Calculated properties

Calculations on monoclinic HfU2S6 (#12) with r2SCAN+rVV10 yield a U atomic magnetic moment μ(U) of 1.89 μ_B.

Calculations on monoclinic V3SIBr6 (#8) with r2SCAN+U+rVV10 yield a S atomic magnetic moment μ(S) of -0.11 μ_B and an I atomic magnetic moment μ(I) of -0.04 μ_B.

With r2SCAN, we obtain for VNiRuAl (F-43m) a V atomic magnetic moment μ(V) of 1.05 μ_B, a Ni atomic magnetic moment μ(Ni) of 0.85 μ_B and a Ru atomic magnetic moment μ(Ru) of 0.06 μ_B.

With r2SCAN+U, we obtain for orthorhombic RhNiMgO4 (#74) a Ni atomic magnetic moment μ(Ni) of 1.56 μ_B and a Rh atomic magnetic moment μ(Rh) of -0.42 μ_B.

With r2SCAN+rVV10, we obtain for tetragonal CeLaO2I2 (#99) a Ce atomic magnetic moment μ(Ce) of 0.94 μ_B.

With r2SCAN+U, we obtain for trigonal RhNiNaCl6 (#163) a Ni atomic magnetic moment μ(Ni) of 1.68 μ_B and a Cl atomic magnetic moment μ(Cl) of 0.04 μ_B.

With r2SCAN, we obtain for Y6GaSn2 (P-62m) a Ga atomic magnetic moment μ(Ga) of -0.10 μ_B and a Sn atomic magnetic moment μ(Sn) of -0.06 μ_B.

Calculations on rhombohedral Ba2EuAs2O8 (#166) with r2SCAN yield a Eu atomic magnetic moment μ(Eu) of 6.84 μ_B.

Calculations on cubic CdNaFr2F6 (#225) with r2SCAN yield a Cd atomic magnetic moment μ(Cd) of 0.19 μ_B and a F atomic magnetic moment μ(F) of 0.14 μ_B.

Calculations on CaEu2TeO6 (R-3) with r2SCAN yield a Eu atomic magnetic moment μ(Eu) of 6.73 μ_B.

Calculations on monoclinic CeBrCl2 (#11) with r2SCAN+U yield a Ce atomic magnetic moment μ(Ce) of 0.99 μ_B.

Calculations on rhombohedral TcAg6F12 (#148) with r2SCAN yield an Ag atomic magnetic moment μ(Ag) of -0.20 μ_B and a Tc atomic magnetic moment μ(Tc) of 1.66 μ_B.